According to r²SCAN, YHfPd6 (P4/mmm) has an imaginary part of the interband dielectric function at 0.5 eV of 5.2, an imaginary part of the interband dielectric function at 0.75 eV of 4.6, an imaginary part of the interband dielectric function at 1 eV of 5.8, an imaginary part of the interband dielectric function at 1.25 eV of 1.7, an imaginary part of the interband dielectric function at 1.5 eV of 5.0 and an imaginary part of the interband dielectric function at 2 eV of 27.

At the r²SCAN level, Mg4Ir7Ge6 (Im-3m) shows an imaginary part of the interband dielectric function at 0.5 eV of 36, an imaginary part of the interband dielectric function at 0.75 eV of 21, an imaginary part of the interband dielectric function at 1 eV of 17, an imaginary part of the interband dielectric function at 1.25 eV of 14, an imaginary part of the interband dielectric function at 1.5 eV of 11 and an imaginary part of the interband dielectric function at 2 eV of 15.

At the r²SCAN+rVV10 level, SnSiP (Cmcm) shows an imaginary part of the interband dielectric function at 3 eV of 19 and an imaginary part of the interband dielectric function at 5 eV of 12.

At the r²SCAN level, lanthanum palladium silicide (La<sub>3</sub>Pd<sub>20</sub>Si<sub>6</sub>) (Fm-3m) shows an imaginary part of the interband dielectric function at 3 eV of 13 and an imaginary part of the interband dielectric function at 5 eV of 6.5.

At the r²SCAN level, Mg2Pb (Pnma) shows an imaginary part of the interband dielectric function at 3 eV of 19 and an imaginary part of the interband dielectric function at 5 eV of 3.3.

According to r²SCAN, Cu7Ag (C2/m) has an imaginary part of the interband dielectric function at 3 eV of 6.4 and an imaginary part of the interband dielectric function at 5 eV of 6.4.

At the r²SCAN level, the Sc-Ru-Al compound Sc<sub>2</sub>RuAl<sub>3</sub> (R-3m) shows an imaginary part of the interband dielectric function at 0.5 eV of 72, an imaginary part of the interband dielectric function at 0.75 eV of 42, an imaginary part of the interband dielectric function at 1 eV of 37, an imaginary part of the interband dielectric function at 1.25 eV of 30, an imaginary part of the interband dielectric function at 1.5 eV of 18 and an imaginary part of the interband dielectric function at 2 eV of 15.

According to r²SCAN, tantalum digermanide (TaGe<sub>2</sub>) (I4/mmm) has an imaginary part of the interband dielectric function at 3 eV of 24 and an imaginary part of the interband dielectric function at 5 eV of 13.

According to r²SCAN+rVV10, strontium palladium antimonide (Sr<sub>3</sub>Pd<sub>2</sub>Sb<sub>3</sub>) (Cmcm) has an imaginary part of the interband dielectric function at 3 eV of 12 and an imaginary part of the interband dielectric function at 5 eV of 6.7.

According to r²SCAN, calcium indium oxide (Ca<sub>3</sub>InO) (P6<sub>3</sub>/mmc) has an imaginary part of the interband dielectric function at 0.5 eV of 20, an imaginary part of the interband dielectric function at 0.75 eV of 20, an imaginary part of the interband dielectric function at 1 eV of 8.6, an imaginary part of the interband dielectric function at 1.25 eV of 5.3, an imaginary part of the interband dielectric function at 1.5 eV of 6.7 and an imaginary part of the interband dielectric function at 2 eV of 20.

According to r²SCAN, the Ta-Nb-Mo compound Ta<sub>2</sub>Nb<sub>5</sub>Mo (I4/mmm) has an imaginary part of the interband dielectric function at 3 eV of 20 and an imaginary part of the interband dielectric function at 5 eV of 22.

At the r²SCAN level, the Y-Ni-Cu compound Y<sub>2</sub>Ni<sub>2</sub>Cu (C2/c) shows an imaginary part of the interband dielectric function at 0.5 eV of 75, an imaginary part of the interband dielectric function at 0.75 eV of 50, an imaginary part of the interband dielectric function at 1 eV of 37, an imaginary part of the interband dielectric function at 1.25 eV of 30, an imaginary part of the interband dielectric function at 1.5 eV of 27 and an imaginary part of the interband dielectric function at 2 eV of 19.

According to r²SCAN, the Mg-Pt-Cu compound Mg<sub>8</sub>Pt<sub>2</sub>Cu (C2/m) has an imaginary part of the interband dielectric function at 3 eV of 5.5 and an imaginary part of the interband dielectric function at 5 eV of 2.6.

At the r²SCAN+rVV10 level, barium gold antimonide (Ba<sub>4</sub>AuSb<sub>2</sub>) (R-3m) shows an imaginary part of the interband dielectric function at 3 eV of 13 and an imaginary part of the interband dielectric function at 5 eV of 7.3.

According to r²SCAN+rVV10, CaLa2GaN (P4/mmm) has an imaginary part of the interband dielectric function at 0.5 eV of 32, an imaginary part of the interband dielectric function at 0.75 eV of 19, an imaginary part of the interband dielectric function at 1 eV of 15, an imaginary part of the interband dielectric function at 1.25 eV of 16, an imaginary part of the interband dielectric function at 1.5 eV of 16 and an imaginary part of the interband dielectric function at 2 eV of 18.

According to r²SCAN, lutetium iron boride (LuFe<sub>2</sub>B<sub>2</sub>) (I4/mmm) has an imaginary part of the interband dielectric function at 0.5 eV of 32, an imaginary part of the interband dielectric function at 0.75 eV of 36, an imaginary part of the interband dielectric function at 1 eV of 32, an imaginary part of the interband dielectric function at 1.25 eV of 27, an imaginary part of the interband dielectric function at 1.5 eV of 25 and an imaginary part of the interband dielectric function at 2 eV of 23.